Computed values

Au2Ba3Sb2 [No. 12] was studied in r2SCAN+rVV10, where its plasma frequency equals 2.54 eV, its rms Fermi velocity ⟨v_F²⟩^(1/2) equals 4.05 ×10⁵ m/s, its ρ0 × λ equals 36.6 ×10⁻¹⁶ Ω m², its minimum unscreened plasma frequency equals 1.19 eV, its maximum plasma frequency equals 3.03 eV and its resistivity × MFP along the best axis equals 26.4 ×10⁻¹⁶ Ω m².